Crystal, Symmetry, System, Theory, Remark, Result
RbBrCl2, #194, -, rSCAN, -, atomic volume 44.8 A^3/atom
Li3CuF6, R-3, -, r2SCAN meta-GGA, -, K0 60 GPa
Mg3LaPr2Ag3, #38, -, SevenNet-l3i5 (machine-learned potential), -, isotropic shear modulus μ (Hill approximation) 10.12 GPa; modulus of elasticity (Hill average) 28.42 GPa; Poisson's ratio (Voigt–Reuss–Hill average) 0.405; longitudinal wave velocity of the polycrystalline aggregate 3.308 km/s; aggregate shear-wave velocity VS 1.324 km/s; Debye temperature ΘD from the average sound velocity 150.5 K
GeAs2O7, #176, on the lattice of SiAs2O7, r2SCAN meta-GGA, doubtful, hole effective mass mh* harmonically averaged over directions 2.944 m0
Fr2NaInAs2, #72, -, r2SCAN+rVV10, -, mean energy of the filled arsenic 4p states measured from the valence band edge -1.26 eV
CuMn3N4, #139, -, r2SCAN meta-GGA, -, mass per unit volume 6.50 g cm⁻³; decomposition energy ΔEd (compound minus competing phases) 172 meV per atom; cohesive energy 4.36 eV atom⁻¹; DOS at the Fermi level 0.30 per eV per atom
CaMnBr4, #12, -, r2SCAN+U+rVV10, -, average Bader volume of Ca 13.4 Å³; average Bader volume of Mn 12.6 Å³; average Bader volume of Br 37.5 Å³
(BBrCl2)(BCl3), Pm, -, r2SCAN+rVV10 shifted to the HSE06 gap, -, refractive index along the b axis at 589 nm 1.56; n(589 nm) at 29° from c 1.76; n(589 nm) at 58° from the a axis 1.79
CuMoO4-III, P-1, "(101) surface, ending in O over O", r2SCAN meta-GGA, -, unoccupied surface-state position below the conduction band edge 0.22 eV; tensile surface stress τ averaged over in-plane directions 0.4 N/m
HfTi2Pt4Sb4, I-42m, holes, HSE06 + SOC, -, thermoelectric power at 900 K and a carrier density of 1e+18 cm⁻³ 751 uV/K; thermoelectric power at 900 K and a carrier density of 1e+19 cm⁻³ 563 uV/K; thermoelectric power at 900 K and a carrier density of 1e+20 cm⁻³ 366 uV/K; thermoelectric power at 900 K and a carrier density of 1e+21 cm⁻³ 180 uV/K
MnPd5, Cmmm, -, DFT (PBEsol), -, min. optical phonon freq. at Γ (imag. as negative) 128.2 1/cm
Eu3As2S8, #167, at 300 K, r2SCAN+rVV10, -, lattice thermal conductivity (kL) 0.42 W/m-K; lattice thermal conductivity κl in the absence of isotopic disorder 0.42 W/m-K; lattice contribution to the thermal conductivity with 100 nm grains 0.39 W/m-K; phonon thermal diffusivity Dph 0.28 mm²/s; CV 1.52 MJ/(m³ K); Cv-weighted anharmonic phonon linewidth as % of frequency 6.3
BeAl2Po4, #82, -, r2SCAN+rVV10, -, effective mass of conduction electrons within the a–b plane 0.11 m0; c-axis electron effective mass 0.34 m0
CaPtSiGe2, #107, "(100) slab, 17.4 Å film", r2SCAN+SOC, -, vacuum work function 4.16 eV
RbSb2(PO4)(SO4)2, #2, n-type carriers, r2SCAN + SOC, -, thermoelectric power at 600 K and a carrier density of 1e+18 cm⁻³ -676 uV/K; thermoelectric power at 600 K and a carrier density of 1e+19 cm⁻³ -478 uV/K; thermoelectric power at 600 K and a carrier density of 1e+20 cm⁻³ -281 uV/K; thermoelectric power at 600 K and a carrier density of 1e+21 cm⁻³ -104 uV/K
non-crystalline Sn8Ge28Te64, -, -, r2SCAN+rVV10, a learned potential made the glass; this method failed its lab check; its conductivities tend to be low, harmonic (Allen-Feldman) thermal conductivity at 100 K 0.142 W/m-K; harmonic (Allen-Feldman) thermal conductivity at 150 K 0.147 W/m-K; harmonic (Allen-Feldman) thermal conductivity at 200 K 0.149 W/m-K; harmonic (Allen-Feldman) thermal conductivity at 250 K 0.150 W/m-K; harmonic (Allen-Feldman) thermal conductivity at 400 K 0.151 W/m-K; harmonic (Allen-Feldman) thermal conductivity at 500 K 0.151 W/m-K
amorphous Si59Mg41 oxynitride with 36% N, -, -, r2SCAN meta-GGA, a learned potential made the glass, static dielectric constant ε0 8.530
ThOsH6, R-3m, -, PBEsol+SOC, -, atomic volume 8.3 A^3/atom
BiAu3O6, #12, -, r2SCAN meta-GGA, -, dimensionless Fröhlich coupling strength for electrons 2.01; binding energy of the electron polaron 42 meV; effective mass of the electron polaron 1.3 m0; hole Fröhlich coupling constant 2.95; hole polaron binding energy 60 meV; hole-polaron mass m_pol 2.8 m0
bixbyite In2O3, #206, C_O–C_O center, HSE06 hybrid DFT, C_O–C_O(+6) may not be converged; a level of C_O–C_O may be missing, charge-state transition level (6+/4+) referenced to the VBM 0.49 eV; charge-state transition level (6+/4+) under the CBM 2.12 eV
Sr2Pd, #140, "(101) slab, 12.7 Å film", DFT (PBEsol), -, electronic density of states near the Fermi level (within about 0.2 eV) 0.570 states/eV per atom
TaO2, #88, at 600 K, r2SCAN meta-GGA, -, median MFP of heat-carrying phonons 18 nm; median group velocity of heat-carrying phonons 2.7 km/s; median phonon lifetime (heat-carrying modes) 5.7 ps
matlockite PbClF, -, hole carriers, HSE06 + SOC, -, thermoelectric power at 300 K and a carrier density of 1e+18 cm⁻³ 682 uV/K; thermoelectric power at 300 K and a carrier density of 1e+19 cm⁻³ 484 uV/K; thermoelectric power at 300 K and a carrier density of 1e+20 cm⁻³ 287 uV/K; thermoelectric power at 300 K and a carrier density of 1e+21 cm⁻³ 105 uV/K
Fe4Al3, #139, -, r2SCAN meta-GGA, -, bare plasma frequency ωpl 3.06 eV; Fermi velocity vF (rms) 3.64 ×10⁵ m/s; ρ·λ 22.2 ×10⁻¹⁶ Ω m²; minimum plasma frequency 2.21 eV; largest intraband plasma frequency 3.41 eV; resistivity × MFP along the best axis 18.6 ×10⁻¹⁶ Ω m²
Nb4NiSi, #124, -, r2SCAN meta-GGA, -, 11 component of the elastic stiffness tensor in Voigt notation 328 GPa; 12 component of the elastic stiffness tensor in Voigt notation 136 GPa; 13 component of the elastic stiffness tensor in Voigt notation 127 GPa; 33 component of the elastic stiffness tensor in Voigt notation 365 GPa; 44 component of the elastic stiffness tensor in Voigt notation 116 GPa; 66 component of the elastic stiffness tensor in Voigt notation 111 GPa
Ba2Sn4Bi5, #12, -, r2SCAN+rVV10, -, electric field gradient (EFG) Vzz at barium nuclei 6.56 ×10²¹ V/m²; η of the EFG at Ba 0.31; magnitude of CQ(Ba) 37.4 MHz; highest nuclear quadrupole resonance frequency of barium 19.0 MHz
SrPd2AsP, #107, -, HSE06 hybrid DFT, -, calculated energy gap 0.00 eV
cubic scandium arsenide (100)/rutile iridium oxide (110) stack, -, -, r2SCAN+rVV10, -, work of separation (WoS) 2.55 J/m^2; shortest interatomic distance across the interface 2.00 Å; ΔΦ (ScAs relative to IrO2) -1.73 eV
K2NiTiS4, #15, -, r2SCAN+rVV10, -, hole effective mass at 7° from the normal to the bc plane 4.9 m0; hole effective mass mh* at 7° from [001] 12 m0
non-crystalline Ge34As21Se45, -, -, r2SCAN+rVV10, a learned potential made the glass; its conductivities tend to be high, Cahill-Watson-Pohl minimum thermal conductivity at T = 300 K 0.32 W/m-K; Cahill-Pohl minimum thermal conductivity at high temperature 0.32 W/m-K; longitudinal sound velocity 2.55 km/s; shear-wave velocity VS 1.40 km/s
Ca6Se5, C2/m, at 300 K, r2SCAN+rVV10, -, phonon frequency below which 50% of the heat is carried for a grain size of 100 nm 78 1/cm; phonon frequency below which 90% of the heat is carried for a grain size of 100 nm 136 1/cm
LaSi3Ge2, #44, -, DFT (PBEsol), -, atomic volume 19.0 A^3/atom